Simulation summary

Task: estimate the r²SCAN result for Sr2Ag8ZnHg (P-6m2).
Answer: cell volume V 260.6 Å³ and number of atoms in the cell 12

Q: What does r²SCAN give for orthorhombic Ti2PtSiGe (Immm)?
A: The cell volume V is 608.3 Å³ and the number of atoms in the cell is 40.

Task: estimate the GGA-PBEsol result for monoclinic yttrium disulfide (P21/c).
Answer: cell volume V (12 atoms) 231.7 Å³

Q: What does GGA-PBE give for tetragonal Cs2Ca8Pb3Bi2 (I4/mmm)?
A: The cell volume V is 1223 Å³, the number of atoms in the cell is 30 and the volume per atom is 40.76 Å³.